DFT results

1. Gd(OH)Se (P21/m): r2SCAN principal component of the electric field gradient at the gadolinium site 9.02 ×10²¹ V/m², EFG asymmetry parameter η at the Gd site 0.26, magnitude of CQ(Gd) 277 MHz, frequency of the uppermost Gd NQR line 140 MHz, principal component of the electric field gradient at the oxygen site 11.0 ×10²¹ V/m², EFG asymmetry parameter η at the O site 0.03